When monoclinic RbTlNbBr6 [C2/c] is calculated with r2SCAN+rVV10, the Curie temperature is 18 K, the mean field temperature is 24 K, the Curie Weiss temperature is 24 K, the magnon bandwidth is 18 meV, the spin wave stiffness is 107 meV Å² and the exchange stiffness is 0.13 pJ/m.

We ran DFT-r2SCAN on hexagonal Ti3Fe2Zn3 [P-62m] and found that its Curie temperature is 766 K, its mean field temperature is 1010 K, its Curie Weiss temperature is 1010 K and its magnon bandwidth is 443 meV.

We ran DFT-r2SCAN on monoclinic Li2MgIrO4 [P2/m] and found that its Curie temperature is 81 K, its mean field temperature is 163 K, its Curie Weiss temperature is 163 K and its magnon bandwidth is 198 meV.

We ran DFT-r2SCAN on monoclinic Ba2LaZrO6 [C2/m] and found that its Curie temperature is 114 K, its mean field temperature is 155 K, its Curie Weiss temperature is 155 K and its magnon bandwidth is 715 meV.

When monoclinic Cs3CrCl7 [P2_1/c] is calculated with DFT-r2SCAN, the Curie temperature is 18 K, the mean field temperature is 24 K, the Curie Weiss temperature is 24 K, the spin wave stiffness is 58 meV Å² and the exchange stiffness is 0.14 pJ/m.

When rhombohedral Sc3CrS6 [R-3] is calculated with DFT-r2SCAN, the Curie temperature is 18 K, the mean field temperature is 28 K, the Curie Weiss temperature is 28 K, the magnon bandwidth is 10 meV, the spin wave stiffness is 21 meV Å² and the exchange stiffness is 0.12 pJ/m.

We ran DFT-r2SCAN on trigonal Ti10GeBi6 [P-31m] and found that its Curie temperature is 31 K, its mean field temperature is 54 K, its Curie Weiss temperature is -16 K and its magnon bandwidth is 259 meV.

We ran r2SCAN+U on triclinic Ba2CoF6 [P-1] and found that its Curie temperature is 38 K, its mean field temperature is 92 K, its Curie Weiss temperature is -93 K and its magnon bandwidth is 16 meV.

We ran DFT-r2SCAN on hexagonal V4AuGaN2 [P-6m2] and found that its Curie temperature is 172 K, its mean field temperature is 283 K, its Curie Weiss temperature is -630 K and its magnon bandwidth is 230 meV.

We ran r2SCAN+U+rVV10 on trigonal RbGeVBr6 [P312] and found that its Curie temperature is 12 K, its mean field temperature is 25 K, its Curie Weiss temperature is 25 K and its magnon bandwidth is 9.8 meV.

We ran DFT-r2SCAN on WPd6Ga [P4/mmm] and found that its Curie temperature is 99 K, its mean field temperature is 147 K, its Curie Weiss temperature is 147 K and its magnon bandwidth is 214 meV.

When tetragonal Y2MgFe [P4/mmm] is calculated with DFT-r2SCAN, the Curie temperature is 607 K, the mean field temperature is 1030 K, the Curie Weiss temperature is 1030 K and the magnon bandwidth is 502 meV.